Al<sub>5</sub>Cu<sub>2</sub>IrNi<sub>2</sub> [Cm] | MACE-MPA-0 (machine-learned potential) | conventional cell volume (20 atoms) 280.8 Å³
Zr4S2Te5Se [P1] | r²SCAN+D3(BJ) | unit cell volume 344.0 Å³ | number of formula units Z 1
GaNi<sub>6</sub>Ta [P4/mmm] | BEEF-vdW | volume of the conventional unit cell 96.48 Å³ | number of formula units Z 1
AuCl [Cmme] | r2SCAN | conventional cell volume 631.4 Å³ | number of formula units Z 12
Ag<sub>2</sub>BiIn<sub>2</sub> [Cm] | LDA (remark: doubtful: it relaxed to a cell whose proportions differ from the given one's by over 8%) | unit cell volume (Z = 2) 221.1 Å³
Fe<sub>3</sub>Pb [P4mm] | PBEsol (remark: not the ground state; doubtful: it relaxed to a cell whose proportions differ from the given one's by over 8%) | unit cell volume (Z = 1) 56.24 Å³
CuI<sub>2</sub>In [I4/mcm] | HSE06 | conventional cell volume (Z = 4) 509.1 Å³
CuLa<sub>3</sub>N [P4/mmm] | r2SCAN | unit cell volume 118.1 Å³ | number of atoms in the cell 5 | volume per atom 23.63 Å³